Simulation summary

Formula & Space group & Method & Result \\
\hline
Pb2Sn2AsSb3 & C2/m & vdW-DF2 & volume of the unit cell 540.5 Å³; number of formula units Z 2 \\
K3MoO4 & I-43m & r2SCAN & volume of the unit cell 291.7 Å³; number of atoms in the cell 16 \\